Computed values

a-Te-Ge-Se (31 at.% Ge and 27.6 at.% Se, balance Te) was studied in r2SCAN+D3 (remark: a learned potential made the glass), where its formation energy equals -0.039 eV/atom.